Simulation summary

According to r²SCAN+U+rVV10, ferric oxychloride (Pmmn) has a largest atomic moment of 3.89 μB, a magnetisation of 0.00 T and a lead of parallel spins over the best other order of -112 meV per magnetic atom.
According to r²SCAN, C14 VBe2 (P63/mmc) (remark: the magnetic order is undecided) has a largest atomic moment of 0.71 μB, a magnetisation of 0.00 T, a size of the spin polarisation at Fermi level of 0.0 % and a lead of parallel spins over the best other order of 0.0 meV per magnetic atom.
According to r²SCAN+U, PdMoF5 (Amm2) has a largest atomic moment of 1.67 μB, a magnetisation of 0.00 T and a lead of parallel spins over the best other order of -94 meV per magnetic atom.
According to r²SCAN, Os2WTe3 (P4/mmm) has a largest atomic moment of 0.54 μB, a magnetisation of 0.12 T, a size of the spin polarisation at Fermi level of 23 % and a lead of parallel spins over the best other order of 12 meV per magnetic atom.